Simulation summary

Q: What does DFT (PBE) give for YCo3AlSi (P6/mmm)?
A: The unit cell volume is 170.6 Å³ and the number of atoms in the cell is 12.

Q: What does HSE06 hybrid DFT give for orthorhombic Cs₃H₂F (No. 71)?
A: The unit-cell volume is 369.4 Å³ and the number of formula units Z is 2.